Within r2SCAN+rVV10, Cs2MgSiSe4 [I-42m] is found to have a conventional cell volume (16 atoms) of 494.6 Å³ and a volume per atom of 30.91 Å³.
Within DFT (PBEsol), CuAlSeTe [I212121, No. 24] is found to have a cell volume (Z = 4) of 384.9 Å³.
Within rigid-ion Morse (force field), tetragonal rutile SnO2 is found to have a cell volume V (Z = 2) of 71.80 Å³.
Within DFT (PBEsol), TiNbSi4 (titanium niobium silicide) [F222, No. 22] is found to have a unit-cell volume of 339.2 Å³, a number of atoms in the cell of 24 and a volume per atom of 14.13 Å³.
Within HSE06 hybrid DFT, Rh5Sb3 (rhodium antimonide) [Cmmm, No. 65] is found to have a unit cell volume of 257.3 Å³ and a number of atoms in the cell of 16.
Within r2SCAN+rVV10, Au2(O2)F6 [C2221, No. 20] is found to have a cell volume (120 atoms) of 1927 Å³ and a volume per atom of 16.06 Å³.
Within EAM (force field), Ta2Mo [P4/mmm] is found to have a unit-cell volume (Z = 2) of 102.7 Å³.
Within r2SCAN meta-GGA, LaO2 [C2/m] is found to have a unit-cell volume (Z = 4) of 186.1 Å³.